First-principles data

At the r2SCAN+rVV10 level, CaMg$_{4}$Te$_{5}$ (I-4, tetragonal) shows a ρ of 3.65 g/cm^3, an E$_{hull}$ (compound itself excluded from the hull) of 78 meV/atom and a cohesive energy E$_{c}$ of 3.33 eV/atom.